First-principles data

Ba2TiZrO6 (space group Fm-3m) / rigid-ion Morse (force field) / unit cell volume 548.4 Å³ / number of formula units Z 4 / volume per atom 13.71 Å³
B2 YIn (space group Pm-3m) / r2SCAN / unit cell volume (2 atoms) 52.90 Å³
ZrV2O7 (space group P63/mmc) / r2SCAN+U / unit cell volume 396.8 Å³ / number of atoms in the cell 20
rutile-type TaO₂ / rSCAN / conventional cell volume (Z = 2) 70.42 Å³